Simulation summary

## C14H9BrN2O2 (P2_1, No. 4)
r²SCAN+rVV10 results
atomic volume: 10.5 Å^3/atom

## Li4MnTi3S8 (R-3m, No. 166)
r²SCAN results
number of 3d electrons per manganese atom in filled states: 5.3
centroid of the occupied Mn 3d PDOS (E_F = 0): -3.39 eV
number of 3d electrons per titanium atom in filled states: 2.6
centroid of the occupied Ti 3d PDOS (E_F = 0): -3.38 eV
number of 3p electrons per sulfur atom in filled states: 4.9
centroid of the occupied S 3p PDOS (E_F = 0): -3.90 eV

## V5O12 (P1, No. 1)
r²SCAN+U results
energy above hull (E_hull): 67 meV atom⁻¹
crystallographic density D_x: 3.98 g/cm3

## SrGeSe2 (P2_1/c, No. 14)
r²SCAN results
shear modulus: 10 GPa
elastic modulus (E): 25 GPa